zhangpeishanite (BaFCl); SevenNet-l3i5 (machine-learned potential); cell volume V 146.1 Å³; number of atoms in the cell 6; volume per atom 24.34 Å³
TiTaWMo in Pm, monoclinic; r2SCAN meta-GGA; unit cell volume 65.53 Å³; number of formula units Z 1; volume per atom 16.38 Å³
PbZn15Si8O32 in P1, triclinic; r2SCANh; unit cell volume (56 atoms) 709.5 Å³
Be(OH)2 in P212121; r2SCAN meta-GGA; unit cell volume 147.6 Å³; number of atoms in the cell 20
beta-Si3N4 in P63/m; PET-MAD-S 1.6 (machine-learned potential); volume of the unit cell 145.5 Å³; number of formula units Z 2
Ba4Bi3 in I-43d; r2SCAN meta-GGA; conventional cell volume (Z = 4) 1218 Å³; volume per atom 43.49 Å³
La2IrPd3Ge4 in P-4m2, tetragonal; r2SCAN meta-GGA; unit cell volume (Z = 1) 193.0 Å³
Er2CdS4 in Fd-3m; BEEF-vdW; volume of the unit cell (Z = 8) 1427 Å³